Simulation summary

Calculations on Ta2Al3 (C2/m) with r²SCAN yield a free-carrier plasma energy without interband screening of 4.09 eV, a lowest principal unscreened plasma frequency of 3.11 eV, an energy of the lowest-lying plasmon of 19.14 eV, a solar absorptance α_s (opaque) of 46 %, a T_lum (film thickness 10 nm) of 22 % and a spectral width of the indefinite-permittivity range of 0.00 eV.